At the MEAM (force field) level, monoclinic intermetallic MnCoNi2 in C2/m shows a unit-cell volume of 90.05 Å³ and a number of atoms in the cell of 8. According to DFT (LDA), monoclinic MgPb4S4Se in C2/m has a unit-cell volume of 474.0 Å³, a number of formula units Z of 2 and a volume per atom of 23.70 Å³.